orthorhombic As2Li2Si in P2_12_12_1 by r2SCAN+rVV10 => unit-cell volume (20 atoms) 379.4 Å³
rhombohedral Cd4S3Te in R3m by GGA-PBEsol => unit-cell volume (hexagonal axes, 24 atoms) 644.6 Å³, volume per atom 26.86 Å³
tetragonal Co2Ga3Ni in P4/mmm by r2SCAN meta-GGA => unit-cell volume 69.98 Å³, number of atoms in the cell 6
Ba3Pb3TiNb4O18 in R3m by HSE06 hybrid DFT => unit-cell volume (hexagonal axes, Z = 3) 1186 Å³
rhombohedral Ga2Hg2O5 in R3m by HSE06 hybrid DFT => unit-cell volume (hexagonal axes, 27 atoms) 345.8 Å³
orthorhombic barium metaniobate (BaNb2O6) in Pbam by r2SCAN meta-GGA => unit-cell volume (Z = 2) 250.2 Å³
hexagonal CGaOY in P6_3mc by SevenNet-l3i5 (machine-learned potential) => unit-cell volume 111.6 Å³, number of atoms in the cell 8
trigonal Mg5Te6Zn in P31m by GGA-PBEsol => unit-cell volume (12 atoms) 388.5 Å³
monoclinic Ag2AlGaO4 in Pc by SevenNet-0 (machine-learned potential) => unit-cell volume (16 atoms) 218.8 Å³
rhombohedral La2O6TiZn in R-3 by GGA-PBE => unit-cell volume (hexagonal axes) 378.1 Å³, number of atoms in the cell 30
cubic RuSn2 in Fm-3m by HSE06 hybrid DFT => unit-cell volume 250.2 Å³, number of formula units Z 4
rhombohedral C2Sc3 in R-3m by OFR2 => unit-cell volume (hexagonal axes, Z = 3) 247.6 Å³, volume per atom 16.50 Å³
trigonal GeI4MgSb2 in P3m1 by HSE06+D3 => unit-cell volume 262.5 Å³, number of formula units Z 1
MgCu2-type V2Zr by vdW-DF3-opt2 => unit-cell volume (Z = 8) 387.4 Å³
Y2ZnNi3 in R-3m by PET-OMat-S (machine-learned potential) => unit-cell volume (hexagonal axes) 291.1 Å³, number of atoms in the cell 18, volume per atom 16.17 Å³
Au4In2SnSb in Pmm2 by GGA-PBEsol => unit-cell volume 169.9 Å³, number of formula units Z 1, volume per atom 21.24 Å³
LiYSe2 in R-3m by HSEsol => unit-cell volume (hexagonal axes) 268.0 Å³, number of formula units Z 3
tetragonal CuIn2Zr in P4/mmm by TM => unit-cell volume (4 atoms) 75.72 Å³
monoclinic Ag2Bi2NaRb3 in Pm by r2SCAN meta-GGA => unit-cell volume 295.6 Å³, number of formula units Z 1
tetragonal Al7GaPd6Sr4Zn2 in I-42m by PET-OMat-S (machine-learned potential) => unit-cell volume 826.9 Å³, number of atoms in the cell 40
tetragonal AgAu2In in I-4m2 by r2SCAN meta-GGA => unit-cell volume 146.8 Å³, number of atoms in the cell 8
hexagonal AsCr4GeN2 in P-6m2 by r2SCAN meta-GGA => unit-cell volume 95.52 Å³, number of formula units Z 1
Ni5PdGa2 in Pbam by r2SCAN meta-GGA => unit-cell volume (16 atoms) 187.7 Å³
WVN2 in P3m1 by r2SCAN meta-GGA => unit-cell volume 45.00 Å³, number of formula units Z 1
trigonal CNNbW in P3m1 by MACE-MPA-0 (machine-learned potential) => unit-cell volume 42.44 Å³, number of atoms in the cell 4
trigonal MoPt3Si5 in P3m1 by GGA-PBEsol => unit-cell volume (9 atoms) 145.2 Å³
tetragonal NPdScTi2 in I4/mcm by SevenNet-0 (machine-learned potential) => unit-cell volume 295.3 Å³, number of formula units Z 4, volume per atom 14.77 Å³
rhombohedral Mg3MoO6 in R3 by r2SCAN+U => unit-cell volume (hexagonal axes) 314.1 Å³, number of formula units Z 3
tetragonal Ge2PbSi in P-4m2 by PET-OMat-S (machine-learned potential) => unit-cell volume 108.6 Å³, number of atoms in the cell 4
rhombohedral AlCu in R-3m by r2SCAN meta-GGA => unit-cell volume (hexagonal axes, Z = 3) 79.94 Å³
cubic CaNaSb in F-43m by r2SCAN+D3(BJ) => unit-cell volume 391.4 Å³, number of formula units Z 4
orthorhombic Ca2Zn in Pnma by r2SCAN+rVV10 => unit-cell volume (Z = 4) 386.9 Å³, volume per atom 32.24 Å³